First-principles data

Within PBE, strontium disilicide (SrSi2) (P6/mmm, #191) is found to have a unit cell volume (Z = 1) of 68.71 Å³.